Simulation summary

formula; symmetry; case; theory; result
VFeAs2; Pmn21; -; r2SCAN; computed E_gap 0.0 eV
HfZr2S6; C2/m; -; r²SCAN+D3(BJ)-ATM; "mean high-frequency relative permittivity 8.897; directionally averaged long-wavelength refractive index 2.983"
Ti2NbRh3; P4/mmm; -; PBEsol; average volume per atom 15 Å³ per atom
Ga2Al2N3P; Cm; -2% uniaxial strain along [001]; PET-OMat-S (machine-learned potential); average volume per atom 13 Å³ per atom
K2IrS2; Immm; -; HSE06; "magnitude of the largest Ir magnetic moment within atomic spheres 0.55 μB; magnitude of the largest S magnetic moment within atomic spheres 0.10 μB"
C3H5N13O2; C2/c; -; r²SCAN+rVV10 shifted to the HSE06 gap; "lowest photon energy with direct absorption coefficient α_dir ≥ 1 μm⁻¹ 4.58 eV; computed onset–gap separation (E_onset − E_gap) 0.00 eV; lowest photon energy with direct absorption coefficient α_dir ≥ 10 μm⁻¹ 4.68 eV; direct absorption coefficient at 589 nm 0.00 per μm; ideal solar cell efficiency for a 0.5 μm thick absorber with direct absorption only 0.0 %"
Mg2PdAgGeSb; Pmm2; -; r²SCAN+rVV10; "smallest principal plasma frequency ħω_p 4.96 eV; ratio of the second-largest to the largest principal plasma energy 0.97; α_sol (flat surface) 38 %; luminous transmittance in daylight (10 nm film) 76 %; plasmonic quality factor −ε_1/ε_2 at 633 nm 1.25; optical reflectivity at a wavelength of 633 nm 59 %"
Zr3RuRh2; P4/mmm; -; r2SCAN; "partial DOS of Zr 4d states at E_F per eV and Zr atom 0.69; partial DOS of Ru 4d states at E_F per eV and Ru atom 0.51; partial DOS of Rh 4d states at E_F per eV and Rh atom 0.74"